trigonal Mg2Zn2SSe3 [P3m1], uniaxial [11-20] strain of +2%
functional: r2SCAN
lowest optical phonon frequency at Γ (imaginary shown as negative): 40.30 cm-1
mean clamped-ion dielectric constant: 5.067
directionally averaged long-wavelength refractive index: 2.251

orthorhombic SrHfO3 [Cmcm]
functional: r2SCAN
lowest optical phonon frequency at Γ (imaginary shown as negative): 57.87 cm-1

tetragonal CoSn2 [I4/mcm], uniaxial [110] strain of -3%
functional: r2SCAN
lowest optical phonon frequency at Γ (imaginary shown as negative): 98.11 cm-1

chalcopyrite CdSiP2
functional: N12
lowest optical phonon frequency at Γ (imaginary shown as negative): 70.88 cm-1

hexagonal BaAl2O4 [P6322], uniaxial [1-100] strain of -1.5%
functional: rigid-ion Morse (force field)
lowest optical phonon frequency at Γ (imaginary shown as negative): 54.04 cm-1

trigonal CdHg5S4Te2 [P3m1]
functional: r2SCAN
lowest optical phonon frequency at Γ (imaginary shown as negative): 12.96 cm-1

trigonal LiRhSe2 [P-3m1]
functional: PBEsol
lowest optical phonon frequency at Γ (imaginary shown as negative): 182.2 cm-1

tetragonal LaNiRuSn2 [I-4m2]
functional: HSE06
lowest optical phonon frequency at Γ (imaginary shown as negative): 84.15 cm-1

monoclinic Ta4CN [C2/m]
functional: PBEsol
lowest optical phonon frequency at Γ (imaginary shown as negative): 113.7 cm-1

orthorhombic BN [Fmm2], under +3.6% shear between [001] and [010]
functional: GFN1-xTB (tight binding)
lowest optical phonon frequency at Γ (imaginary shown as negative): 636.0 cm-1

monoclinic CsScH2P2O8 [P21/c], uniaxial [100] strain of +3%
functional: r2SCAN
lowest optical phonon frequency at Γ (imaginary shown as negative): 36.11 cm-1
mean clamped-ion dielectric constant: 2.711
directionally averaged long-wavelength refractive index: 1.646

beta-RbSiH3
functional: PBEsol
lowest optical phonon frequency at Γ (imaginary shown as negative): 48.96 cm-1
mean clamped-ion dielectric constant: 3.985
directionally averaged long-wavelength refractive index: 1.996